First-principles data

At the r²SCAN level, MnCr2O4 (Fd-3m) shows a total magnetic moment per formula unit of 1.00 μB.

According to r²SCAN, Fe7Ni8Ga (I4/mmm) has a total magnetic moment per formula unit of 25.05 μB.

According to PBEsol, CoPt3Fe4 (C2/m) (remark: another spin order may be lower) has a total magnetic moment per formula unit of 13.50 μB.

At the SCAN level, RuFe2Ni (P4/mmm) (remark: another spin order may be lower) shows a total magnetic moment per formula unit of 8.04 μB.

According to r2SCAN+U, Fe2OsO6 (P4_2/mnm) has a total magnetic moment per formula unit of 0.00 μB.

According to r²SCAN, GdCuO2 (R-3m) (remark: other calculations of this phase find no net moment) has a total magnetic moment per formula unit of 7.0 μB.

According to BLYP, BaNiF4 (Cmc21) (remark: in its own antiferromagnetic order) has a total magnetic moment per formula unit of 0.00 μB.

At the HSE06 level, Na8CdIn6TiS16 (P2/m) shows a total magnetic moment per formula unit of 0.00 μB.

According to r2SCAN+U+rVV10, FrMnBr3 (P6_3/mmc) has a total magnetic moment per formula unit of 0.00 μB.

At the r2SCAN+rVV10 level, K2CaZrSe4 (C2/m) shows a total magnetic moment per formula unit of 0.00 μB.

At the r²SCAN level, Cs12Ag5BiCuTa5Te24 (F222) shows a total magnetic moment per formula unit of 0.00 μB.

According to r²SCAN, Ba6ZnIn2 (P4_2/mnm) has a total magnetic moment per formula unit of 0.27 μB.